DFT results

Formula & Space group & Case & Method & Remark & Result \\
\hline
Zn$_2$Ta$_2$O$_7$ & C2/c & electrons & HSE06+SOC & - & absolute Seebeck coefficient S(T = 900 K) at doping level N = 1e+18 cm⁻³ -717 uV/K; absolute Seebeck coefficient S(T = 900 K) at doping level N = 1e+19 cm⁻³ -519 uV/K; absolute Seebeck coefficient S(T = 900 K) at doping level N = 1e+20 cm⁻³ -322 uV/K; absolute Seebeck coefficient S(T = 900 K) at doping level N = 1e+21 cm⁻³ -133 uV/K \\
cubic Y2O3 & Ia-3 & As on O's site, in the growth that favours it most & r²SCAN with HSE06 band edges & further charges may be stable & defect formation energy at the valence band maximum (q = +3) -3.60 eV; defect formation energy at the valence band maximum (q = +2) -1.41 eV; defect formation energy at the valence band maximum (q = +1) 0.45 eV; defect formation energy at the valence band maximum (q = 0) 3.87 eV; defect formation energy at the valence band maximum (q = -1) 7.26 eV \\
Y$_2$Nb$_4$Zn$_3$C$_3$ & C2/c & - & DFT (r2SCAN) & - & Bader volume averaged over Y sites 15.2 Å3; Bader volume averaged over Nb sites 14.7 Å3; Bader volume averaged over Zn sites 20.6 Å3; Bader volume averaged over C sites 12.8 Å3 \\
GaGeO$_3$ & P-31m & Vac$_{O}$ & r²SCAN with HSE06 band edges & - & unpaired electron count at charge +2 0.00; unpaired electron count at charge +1 1; unpaired electron count at charge 0 0.00 \\
BaCa2SbAs & P4mm & - & r²SCAN+rVV10 & - & EFG tensor eigenvalue V$_{zz}$ for As 5.41 ×10²¹ V/m²; arsenic electric field gradient (EFG) asymmetry parameter 0.00; magnitude of the As quadrupole coupling constant 40.7 MHz; highest-frequency As NQR line 20.3 MHz \\
Li$_3$LaAs$_2$ & P-3m1 & - & HSE12 & - & calculated smallest valence-to-conduction band gap at the same k-point 1.563 eV; reciprocal of the direction-averaged inverse hole effective mass 0.373 m0 \\
MgWS4 & P2/c & - & hybrid DFT (HSE06) & - & calculated bandgap 0.36 eV \\
ordered Hf$_{0.5}$Zr$_{0.5}$O$_2$ & Pc & Mg$_{Hf}$–Mg$_{Hf}$, an ordered alloy & DFT (r2SCAN) & the host may rearrange around Mg_Hf–Mg_Hf(-2) & metastable (-/2-) thermodynamic transition level above the valence band edge 0.37 eV; metastable (2-/3-) thermodynamic transition level above the valence band edge 1.29 eV \\
Ba$_2$ThMg$_2$Bi$_4$ & C2/m & - & r²SCAN+SOC & - & VB spin splitting 0.00 meV; spin-splitting coefficient α$_{VB}$ 0.00 eV Å; magnitude of the conduction-band spin splitting 0.00 meV; conduction-band spin-splitting coefficient α 0.00 eV Å \\
MgCrPt$_6$ & P4/mmm & - & DFT (r2SCAN) & - & EFG tensor eigenvalue V$_{zz}$ for Mg 0.08 ×10²¹ V/m²; magnesium electric field gradient (EFG) asymmetry parameter 0.00; magnitude of the Mg quadrupole coupling constant 0.395 MHz; highest-frequency Mg NQR line 0.119 MHz \\
In$_2$S$_2$Se & R-3m & sheet, 1 layer & r²SCAN+D4 & - & surface electron affinity χ 5.81 eV \\
CsK$_2$Au$_3$Sb$_2$ & R-3m & - & r²SCAN+rVV10 & - & density ρ 6.98 g/cm3; decomposition energy (negative if stable) -18 meV per atom; E$_{coh}$ 3.00 eV per atom \\
Mg$_2$Si$_2$As$_3$P & C2 & - & r²SCAN+SOC & - & intrinsic thermopower at 900 K with a scattering rate proportional to the density of states -712 uV/K \\
FeTi$_4$(PO$_4$)$_6$ & P-1 & - & r²SCAN+U & - & single-axis rms displacement u$_{rms}$ (Fe, 0 K) 0.046 Å; single-axis rms displacement u$_{rms}$ (Ti, 0 K) 0.039 Å; single-axis rms displacement u$_{rms}$ (P, 0 K) 0.039 Å; single-axis rms displacement u$_{rms}$ (O, 0 K) 0.060 Å \\
cubic ZrO$_2$(110) grown on SrWO$_4$(101) & - & - & r²SCAN+rVV10 & - & work of separation per unit area 1.18 J/m2; shortest interatomic distance across the interface 2.23 Å; interface dipole (ID) 0.973 eV \\
Sr$_3$IrO$_6$ & P2$_1$/c & (011) facet & DFT (r2SCAN) & - & surface formation energy 1.08 J/m2 \\
VN$_3$S$_2$Cl$_2$ & P-1 & - & r²SCAN+rVV10 & - & m*$_{DOS}$ (electrons) 6.0 m0; CB effective density of states at 300 K 3.7e+20 cm⁻³; ΔE to next CB 0.00 eV; hole eff. mass 4.3 m0; hole DOS effective mass 4.3 m0; effective DOS N$_v$ (T = 300 K) 2.2e+20 cm⁻³ \\
Hf$_2$ZrCu & P4/mmm & - & DFT (r2SCAN) & - & plasma frequency 3.05 eV; v$_F$,rms 3.39 ×10⁵ m/s; ρλ 19.1 ×10⁻¹⁶ Ω m²; minimum unscreened plasma frequency 2.03 eV; Drude plasma energy (maximum over directions) 3.45 eV; product of bulk resistivity and mean free path (ρ$_{0λ}$) along the optimal axis 15.1 ×10⁻¹⁶ Ω m² \\
ordered ZnSe$_{0.25}$S$_{0.75}$ & P-43m & (110) facet, top layer Zn$_2$SeS, then Zn$_2$S$_2$, from the bulk band edges & hybrid DFT (HSE06) & - & surface electron affinity χ 3.64 eV \\
ErPO4 & I41/amd & Hf on Er's site, in the growth that favours it most & r²SCAN with HSE06 band edges & - & formation energy (E$_F$ = E$_g$/2) 0.23 eV \\
Ba$_2$PtCu & R3m & - & r²SCAN+rVV10 & - & net magnetization 0.00 μB/atom \\
MgCuZn4 & Pmma & - & DFT (r2SCAN) & - & cell volume per atom 14.6 Å³/atom \\
LiPbAuSe$_2$ & P2/c & - & r²SCAN+SOC & - & VB spin splitting 0.00 meV; spin-splitting coefficient α$_{VB}$ 0.00 eV Å; magnitude of the conduction-band spin splitting 0.00 meV; conduction-band spin-splitting coefficient α 0.00 eV Å \\
Ga$_2$Te$_3$ (gallium(III) telluride) & Cc & Mg$_{Ga}$, site 4a at 0 0.09 0, in the growth that favours it most & r²SCAN+rVV10 with HSE06 band edges & - & formation energy (E$_F$ = E$_g$/2) 0.17 eV \\